Simulation summary

r²SCAN run on Cd₂SnS₂Te (space group P3̄m1, trigonal) finished: density ρ = 6.101 g cm⁻³, average nearest-neighbour interatomic distance = 2.850 Å, unit cell dimension a = 4.117 Å, lattice parameter c = 9.923 Å, average distance from the Cd site to its 6 nearest neighbors = 2.894 Å
r²SCAN+SOC run on C₈H₁₀O₅ (space group P2₁, monoclinic) finished: spin-orbit-induced spin splitting in the valence band = 3 meV, spin splitting of the conduction band = 0.00 meV